compound  space group  system  theory  Curie–Weiss temperature ΘCW from a spin-model fit to HSE06 energies of magnetic orders [K]
CuCoGeO4  Imma  transition: Néel  HSE06 fit to orders  1